Simulation summary

r2SCAN+U gives Mo2O4(P2O7) (space group Pnma) a unit cell volume (Z = 4) of 850.2 Å³ and a volume per atom of 14.17 Å³.
PET-MAD-S 1.6 (machine-learned potential) predicts that SiC (space group Imm2) has a unit cell volume of 128.7 Å³ and a number of formula units Z of 6.
r2SCAN predicts that FePtPd2 (space group Fm-3m) has a unit cell volume (Z = 4) of 236.3 Å³.
r2SCAN+rVV10 gives ScSbSe2S (space group Pm) a unit cell volume (Z = 2) of 253.4 Å³ and a volume per atom of 25.34 Å³.
HSE06 predicts that MnGeN₂ (space group P6₃/mmc) has a conventional cell volume of 85.12 Å³ and a number of formula units Z of 2.
r2SCAN predicts that Nb₂₉N₅₀ (space group Amm2) has a cell volume V of 2062 Å³ and a number of formula units Z of 2.
EAM (force field) gives TaTi (space group P4/nmm) a unit cell volume (4 atoms) of 71.72 Å³ and a volume per atom of 17.93 Å³.
r2SCAN+rVV10 predicts that Hg₄OF₂ (space group Cc) has a unit cell volume (28 atoms) of 564.5 Å³.
r2SCAN gives RuIrMoW (space group Pmmm) a unit cell volume of 58.91 Å³ and a number of formula units Z of 1.
r2SCAN predicts that GaPtPdLa (space group P-6m2) has a unit cell volume of 165.1 Å³ and a number of atoms in the cell of 8.
PET-OMat-S (machine-learned potential) predicts that Cs2MgSi (space group Cmcm) has a cell volume V of 686.8 Å³ and a number of atoms in the cell of 16.
r2SCAN gives BiMoF₆ (space group R-3) a unit-cell volume (hexagonal axes) of 382.0 Å³ and a number of atoms in the cell of 24.